Computed values

[MACE-MPA-0 (machine-learned potential)] InGaPSb in Pmm2: cell volume (4 atoms) = 112.0 Å³
[DFT-PBEsol] alpha-quartz silica in P3_221: cell volume V = 115.5 Å³, number of formula units Z = 3
[DFT-PBEsol] Ta2Nb3WC6 in P3m1: conventional cell volume = 130.2 Å³, number of formula units Z = 1, volume per atom = 10.85 Å³
[DFT-r2SCAN] Zr2Ni12P7 in P-6: unit cell volume = 246.8 Å³, number of atoms in the cell = 21
[r2SCAN+SOC] HfNbV2C4 in Cmmm: unit cell volume (Z = 2) = 167.9 Å³, volume per atom = 10.49 Å³
[DFT-PBE] VWCP in R3m: conventional cell volume (hexagonal axes) = 146.2 Å³, number of atoms in the cell = 12, volume per atom = 12.18 Å³
[DFT-r2SCAN] BiZnCl4 in P4/nnc: conventional cell volume = 684.7 Å³, number of formula units Z = 4
[DFT-HSE06] SrCu2Sn2 in C2/m: unit cell volume (10 atoms) = 226.4 Å³
[DFT-PBE] InCrO3 in R3c: unit cell volume (hexagonal axes) = 338.5 Å³, number of formula units Z = 6
[vdW-DF-cx] Sc2AlN3 in I4/mmm: conventional cell volume = 125.2 Å³, number of atoms in the cell = 12
[DFT-r2SCAN] Ti4Pt3RuSi8 in Pm: cell volume (16 atoms) = 247.9 Å³
[MACE-MPA-0 (machine-learned potential)] MgLa2ZrO6 in C2/m: unit-cell volume (Z = 2) = 272.9 Å³
[DFT-PBEsol] Cd3Be2Se5 in Imm2: unit cell volume (Z = 2) = 460.5 Å³
[GFN1-xTB (tight binding)] PbGe2Si5 in Pmm2: cell volume = 197.9 Å³, number of atoms in the cell = 8
[PET-MAD-S 1.6 (machine-learned potential)] tin carbide in P6_3mc: volume of the conventional unit cell = 128.6 Å³, number of formula units Z = 4, volume per atom = 16.08 Å³
[rev-vdW-DF2] Ge2ZrSnS2Se6 in P1: conventional cell volume (12 atoms) = 292.3 Å³